Compound  Space group  Functional  Result
Ag₃AsLi₃P  P3m1  MACE-MPA-0 (machine-learned potential)  unit cell volume (8 atoms) 137.7 Å³; volume per atom 17.21 Å³
HfZrO4  P21  SevenNet-l3i5 (machine-learned potential)  unit cell volume 138.6 Å³; number of atoms in the cell 12
Pb₃S₂Se  P-3m1  MACE-MPA-0 (machine-learned potential)  unit cell volume (Z = 1) 169.5 Å³; volume per atom 28.25 Å³
krypton  Im-3m  vdW-DF3-opt1  unit cell volume 86.07 Å³; number of atoms in the cell 2; volume per atom 43.03 Å³
CdF₈K₆  Fm-3m  DFT (r2SCAN)  unit cell volume (Z = 4) 1174 Å³; volume per atom 19.57 Å³
As₂BaBeSr  Cmc2₁  DFT (PBEsol)  unit cell volume (Z = 4) 555.5 Å³
Ca₈LaPt₆  R-3  DFT (r2SCAN)  unit cell volume (hexagonal axes) 1148 Å³; number of formula units Z 3; volume per atom 25.51 Å³
Al₂Ga₂NP₃  R3m  DFT (r2SCAN)  unit cell volume (hexagonal axes) 427.1 Å³; number of formula units Z 3
BaO₅Sm₂Zn  Pnma  HSEsol  unit cell volume 510.1 Å³; number of formula units Z 4
beryllium aluminate  Pnma  BLYP  unit cell volume (Z = 4) 238.6 Å³
Al₄RhSr  P4/nbm  DFT (r2SCAN)  unit cell volume (12 atoms) 271.9 Å³
Cd₃S₂Se₄Zn₃  P3m1  PET-OMat-S (machine-learned potential)  unit cell volume 305.9 Å³; number of formula units Z 1
AsCaHg  C2/m  DFT (PBEsol)  unit cell volume (12 atoms) 298.6 Å³; volume per atom 24.88 Å³
Ac₂Si₁₂Th₅  P6/mmm  r2SCAN+rVV10  unit cell volume 427.5 Å³; number of formula units Z 1; volume per atom 22.50 Å³
Li₂Se₂SnSrTe₂  Fmm2  DFT (LDA)  unit cell volume 839.5 Å³; number of atoms in the cell 32
M'-yttrium tantalate  -  DFT (PBEsol)  unit cell volume 145.3 Å³; number of atoms in the cell 12; volume per atom 12.11 Å³